First-principles data

optB86b-vdW predicts that NiPS3 in C2/m (remark: in its own antiferromagnetic order) has a magnetic moment per atom of 0.0 Bohr magnetons per atom.

r²SCAN gives a (110) surface slab of RuPtNi2Al2 (roughly 8 Å in thickness, outermost Al sites occupied by Cu) (remark: doubtful: the cell isn't fully relaxed) a magnetic moment per atom of 0.3 Bohr magnetons per atom.

r2SCAN+rVV10 predicts that AgSn2Te3 in P-3m1 has a magnetic moment per atom of 0.0 Bohr magnetons per atom.

vdW-DF3-opt2 gives fluorite UO2 a magnetic moment per atom of 0.7 Bohr magnetons per atom.